Computed values

r²SCAN+U run on lutetium nickelate (Imma, no. 74) finished: theoretical band gap = 0.00 eV
LDA run on Mg2SrWO6 (C2/m, no. 12) finished: lowest zone-center optical phonon frequency (negative if imaginary) = -56.23 1/cm
r²SCAN run on Ga7AlO12 (P-1, no. 2), (0 1 0) facet, O-terminated, with Ga, O and Ga beneath finished: shift of the outer O atoms toward the vacuum, relative to the slab midplane = 0.05 Å
r²SCAN run on hexagonal germania, H_i defect (remark: the host may rearrange around H_i(-1)) finished: ε(-/+) − E_v = 3.84 eV
r²SCAN+U run on NiAlCrO4 (P4_122, no. 91) finished: nickel 3d occupation number per atom = 8.2, barycentre of the filled part of the Ni 3d band referenced to the valence band edge E_v = -2.62 eV, aluminum 3p occupation number per atom = 0.7, barycentre of the filled part of the Al 3p band referenced to the valence band edge E_v = -4.58 eV, chromium 3d occupation number per atom = 4.1, barycentre of the filled part of the Cr 3d band referenced to the valence band edge E_v = -2.14 eV
PBEsol+DMFT run on MgFePd6 (Cmmm, no. 65) finished: largest lasting magnetic moment of any d shell in the paramagnetic regime = 2.985 μ_B, largest instantaneous d-shell magnetic moment = 3.087 μ_B
HSE06 run on zinc-blende BeTe(110)/tetragonal AlInAs2(112) [zincblende (110)] heterostructure (remark: not checked against measurements) finished: VBM of BeTe relative to AlInAs2 = -0.15 eV, CBM of BeTe relative to AlInAs2 = 0.82 eV
r²SCAN with spin–orbit coupling run on CaZnGe (P-6m2, no. 187), holes (remark: The undoped crystal's own electrons and holes change the coefficient by 10 μV/K or more up to 10²¹ per cm³ at 300 K, up to 10²¹ at 600 K and up to 10²¹ at 900 K, and the second set's often at heavier doping and lower temperature too. Those values, of which some even have their sign reversed, hang on the overlap, and on giving electrons and holes the same relaxation time. r2SCAN can close a real gap. HSE06 gives these bands no gap) finished: largest ratio of power factor to scattering time at 900 K = 4.0 ×10¹⁰ W/(m K² s)
r²SCAN+rVV10 run on Ca2Os2I (P6_3/mmc, no. 194) finished: formation energy = -0.56 eV/atom
r²SCAN+rVV10 run on monoclinic Ir4Si5(001)/bcc Ta(110) finished: interfacial work of separation = 4.40 J/m², shortest nearest-neighbour distance across the interface = 2.48 Å, V_CPD = 0.0876 eV
r²SCAN+rVV10 run on C13H18BrNO2 (P-1) finished: nitrogen 2p occupation number per atom = 3.9, barycentre of the filled part of the N 2p band referenced to the valence band edge E_v = -6.68 eV, bromine 4p occupation number per atom = 5.0, barycentre of the filled part of the Br 4p band referenced to the valence band edge E_v = -2.23 eV
r²SCAN with spin–orbit coupling run on Be2Ge2As3P (C2, no. 5), holes (remark: The undoped crystal's own electrons and holes change the coefficient by 10 μV/K or more up to 10¹⁸ per cm³ at 900 K, and the second set's often at heavier doping and lower temperature too. Those values hang on the gap, and on giving electrons and holes the same relaxation time. r2SCAN usually makes a gap too narrow. HSE06 gives these bands a gap of 1.24 eV) finished: peak thermoelectric power factor per relaxation time at 300 K for a thermopower magnitude of 100 μV/K or more = 7.2 ×10¹⁰ W/(m K² s), peak thermoelectric power factor per relaxation time at 600 K for a thermopower magnitude of 100 μV/K or more = 30 ×10¹⁰ W/(m K² s)
rVV10 run on Ge4SSe7 (P3m1, no. 156) finished: average volume per atom = 23.3 Å^3/atom
r²SCAN+D4 run on germanium disulfide (P4_2/nmc, no. 137) finished: net spin moment = 0.00 μ_B/atom
HSE06 run on Sr2LaBiO6 (C2/m) finished: theoretical band gap = 3.39 eV
HSE06 run on MnInSn (I4mm, no. 107) finished: theoretical band gap = 0.00 eV